According to r2SCAN+rVV10, Mg2Ti(CN2)N2 (space group P-3m1) has a conventional cell volume of 795.2 Å³ and a number of formula units Z of 10. At the revPBE level, spinel Er2CdS4 shows a conventional cell volume (Z = 8) of 1447 Å³. According to r²SCAN, Ca3Nb2O8 (space group C2/m) has a conventional cell volume of 380.2 Å³ and a number of formula units Z of 2. At the r²SCAN level, KNa2RhH6 (space group P-3m1) shows a conventional cell volume of 160.4 Å³ and a number of atoms in the cell of 10. According to r²SCAN, ScMnP (space group Pnma) has a conventional cell volume (Z = 4) of 183.8 Å³ and a volume per atom of 15.32 Å³. At the r²SCAN level, Na2Zn3F8 (space group C2/m) shows a conventional cell volume of 334.9 Å³, a number of atoms in the cell of 26 and a volume per atom of 12.88 Å³. According to GGA-PBEsol, Cd2AsAt (space group I-42d) has a conventional cell volume of 543.9 Å³ and a number of formula units Z of 4. At the r²SCAN level, Ti2TaC2N (space group P63/mmc) shows a conventional cell volume of 246.2 Å³ and a number of atoms in the cell of 24. At the r2SCAN+rVV10 level, BaSiAs2 (space group C2/c) shows a conventional cell volume (64 atoms) of 1726 Å³. According to GGA-PBEsol, ordered Ge0.5Si0.5O2 (space group P21) has a conventional cell volume of 176.8 Å³, a number of atoms in the cell of 12 and a volume per atom of 14.73 Å³. According to rSCAN, NaLaSn2O6 (space group Fm-3m) has a conventional cell volume of 522.3 Å³ and a number of formula units Z of 4. According to r²SCAN, LaAuSi2 (space group Cmcm) has a conventional cell volume (Z = 4) of 330.7 Å³. According to r²SCAN, low-temperature phase MnBi (space group P63/mmc) has a conventional cell volume (4 atoms) of 97.24 Å³. According to HSE12s, Ta12Cu3Ni (space group I4/mmm) has a conventional cell volume (Z = 2) of 529.2 Å³. According to r²SCAN, SrTl2In2 (space group I4/mmm) has a conventional cell volume (10 atoms) of 308.3 Å³. According to SevenNet-l3i5 (machine-learned potential), NiAg (space group Pm-3m) has a conventional cell volume (Z = 1) of 29.29 Å³.